First-principles data

1. Sc5MgB4N4 (R-3m): PBEsol square-wire resistivity ρ (w = 8 nm, T = 300 K) 41.7 μΩ-cm